Simulation summary

ZnTeF$_6$ (No. 148) was studied in r2SCAN, where its unit cell volume (hexagonal axes) equals 344.6 Å³ and its number of formula units Z equals 3.

Within PBEsol, Mg$_6$RhIn$_2$ (No. 189) is found to have a unit cell volume of 184.2 Å³ and a number of formula units Z of 1.

TiNi$_2$Al (No. 194) was studied in WC, where its unit cell volume equals 103.9 Å³, its number of atoms in the cell equals 8 and its volume per atom equals 12.99 Å³.

RuSi2 (Fm-3m) was studied in PBE, where its unit cell volume (12 atoms) equals 183.1 Å³ and its volume per atom equals 15.26 Å³.

Within r2SCAN, Li$_3$Be$_3$As$_2$P (No. 129) is found to have a unit cell volume (18 atoms) of 251.3 Å³.

CaLa$_2$Ag$_2$ (No. 127) was studied in r2SCAN, where its unit cell volume equals 303.2 Å³ and its number of formula units Z equals 2.

La$_4$BiS$_3$ (No. 139) was studied in r2SCAN+rVV10, where its unit cell volume (16 atoms) equals 451.8 Å³ and its volume per atom equals 28.24 Å³.

Cs2ThMo3O12 (Pnnm) was studied in r2SCAN, where its unit cell volume equals 1397 Å³ and its number of atoms in the cell equals 72.